First-principles data

According to PET-MAD-S 1.6 (machine-learned potential), a neutral Ge monovacancy (VGe) (site 3 of 7) in ordered Ge₀.₇Si₀.₃ in Cm (Ge-rich limit, 30-atom supercell) has a defect formation energy of 3.7 eV. According to r²SCAN, tetragonal Ruddlesden-Popper Sr₃Hf₂O₇ has a crystal density of 6.89 g/cm³, an energy relative to competing phases of 26 meV per atom and a cohesive energy of 6.69 eV atom⁻¹. According to a learned potential, which relaxed it where DFT didn't, MnIrC₃N₃ in P2₁/m has a relaxed volume (MLIP only) of 13.88 Å³/atom, a ΔEf (MLIP-only relaxation) of 0.111 eV atom⁻¹ and a ΔE_hull from MLFF-only structural relaxation of 239 meV per atom. At the optB88-vdW level, Cs₂MnFeS₄ in Imm2 (-2% equibiaxial strain in (001)) (remark: not the ground state) shows a maximum spin magnetic moment on a single atom of 2.210 Bohr magnetons. According to PBEsol, InScAl₂N₄ in R3̄m has an effective mass of electrons of 0.48 m0. According to r2SCAN+rVV10, GaTeBr in P3m1 has a m*_DOS,e of 1.81 m0, a m*e along the lightest axis of 0.32 m0, a maximum directional electron effective mass of 1.16 m0, an energy of the next band above the CBM at the same k-point, relative to the CBM of 1.60 eV, a hole density-of-states effective mass of 1.56 m0 and a mh* along the lightest direction of 0.63 m0. At the r²SCAN level, potassium cyanide in Imm2 shows a volume per atom of 23 Å³/atom. According to HSE06, La₂HgO₂S₂ in P4₂/nmc has a theoretical bandgap of 2.7 eV.